compound; space group; theory; net spin moment (with spin-orbit coupling) [μB per formula unit]
Rh2Ba6Te; P-31m; DFT (r2SCAN); 1.52
URb2Cs3O6; C2/m; DFT (r2SCAN); 0.59